Pt3Au5 (space group P4mm) | PET-OMat-S (machine-learned potential) | conventional cell volume 135.8 Å³ | number of atoms in the cell 8 | volume per atom 16.97 Å³
CrWN2 (space group Amm2, orthorhombic) | r²SCAN | unit cell volume 81.36 Å³ | number of formula units Z 2 | volume per atom 10.17 Å³
Na5TlS4 (space group P2_1/m, monoclinic) | r²SCAN | cell volume V 470.6 Å³ | number of formula units Z 2
K8OSe3 (space group I4/mmm, tetragonal) | SCAN | unit-cell volume 784.1 Å³ | number of atoms in the cell 24
Fe5Si (space group Cmmm, orthorhombic) | PET-OMat-S (machine-learned potential) | cell volume V 133.6 Å³ | number of formula units Z 2 | volume per atom 11.13 Å³
Ba9SrTi10O30 (space group P4, tetragonal) | revPBE | unit cell volume 689.5 Å³ | number of formula units Z 1
In2SeS (space group Pmn2_1, orthorhombic) | rVV10 | unit cell volume 464.7 Å³ | number of formula units Z 4
CsK2CeI6 (space group R3, rhombohedral) | r2SCAN+U | unit cell volume (hexagonal axes) 1588 Å³ | number of formula units Z 3
La4PtIn (space group F-43m) | r²SCAN | volume of the conventional unit cell (96 atoms) 3009 Å³
ZrNiSn (space group P6_3mc, hexagonal) | r²SCAN | volume of the unit cell 110.9 Å³ | number of formula units Z 2
antiperovskite Lu3InN | GGA-PBE | unit cell volume (Z = 1) 102.8 Å³
MgHf3N4 (space group I4/mmm) | mBEEF | cell volume V (16 atoms) 176.2 Å³
Ti6CuGa2 (space group P-62m, hexagonal) | HSE | volume of the conventional unit cell (Z = 1) 144.0 Å³
ReNiP (space group F-43m) | GGA-PBEsol | volume of the conventional unit cell (12 atoms) 162.6 Å³ | volume per atom 13.55 Å³
NaAsS2 (space group Cc) | r2SCAN+rVV10 | cell volume V (Z = 4) 367.2 Å³
FeThBr6 (space group P1, triclinic) | r2SCAN+U+rVV10 | unit cell volume 258.4 Å³ | number of formula units Z 1